Simulation summary

Q: What does r²SCAN+rVV10 give for monoclinic Y$_6$Sb$_5$Te [C2/m, no. 12]?
A: The stiffness coefficient c$_{46}$ is 20.2 GPa.

Q: What does r2SCAN give for monoclinic Sc$_2$ZrNbN$_4$ [P2/m, no. 10]?
A: The stiffness coefficient c$_{11}$ is 474 GPa, the stiffness coefficient c$_{12}$ is 130 GPa, the stiffness coefficient c$_{13}$ is 149 GPa, the stiffness coefficient c$_{22}$ is 473 GPa, the stiffness coefficient c$_{23}$ is 155 GPa and the stiffness coefficient c$_{33}$ is 455 GPa.

Task: estimate the r2SCAN result for tetragonal Ti$_2$MoGa$_2$ [P4/mbm, no. 127] (remark: elastically unstable).
Answer: stiffness coefficient c$_{11}$ 172 GPa, stiffness coefficient c$_{12}$ 225 GPa, stiffness coefficient c$_{13}$ 95.5 GPa, stiffness coefficient c$_{33}$ 227 GPa, stiffness coefficient c$_{44}$ 113 GPa and stiffness coefficient c$_{66}$ 101 GPa

Q: What does r2SCAN give for cubic Laves phase GdPt$_2$?
A: The stiffness coefficient c$_{11}$ is 254 GPa, the stiffness coefficient c$_{12}$ is 135 GPa and the stiffness coefficient c$_{44}$ is 93.4 GPa.